DFT results

Calculations on TcSi<sub>7</sub>O<sub>16</sub> [P1] with r²SCAN0 yield a unit cell volume of 368.6 Å³ and a number of atoms in the cell of 24. With r²SCAN+rVV10, we obtain for KIn<sub>4</sub> [I4/mmm] a unit cell volume of 292.6 Å³ and a number of atoms in the cell of 10. With r2SCAN meta-GGA, we obtain for Zr<sub>2</sub>Rh<sub>5</sub>Ga [P4/mmm] a unit cell volume (8 atoms) of 122.0 Å³. Calculations on GeCSi6 [Cmm2] with DFT (PBEsol) yield a unit cell volume (Z = 2) of 299.1 Å³. With DFT (PBE), we obtain for Sc<sub>3</sub>Mn<sub>2</sub>Si<sub>3</sub> [Cmcm] a unit cell volume (32 atoms) of 526.4 Å³. With PET-MAD-S 1.6 (machine-learned potential), we obtain for MgGa [C2/m] a unit cell volume of 151.8 Å³ and a number of formula units Z of 4. With OFR2, we obtain for HfO<sub>2</sub> [C2/m] a unit cell volume of 255.5 Å³ and a number of atoms in the cell of 18. With r²SCAN-L, we obtain for Ba<sub>4</sub>Hf<sub>3</sub>PbO<sub>12</sub> [P4/mmm] a unit cell volume (20 atoms) of 296.1 Å³ and a volume per atom of 14.81 Å³.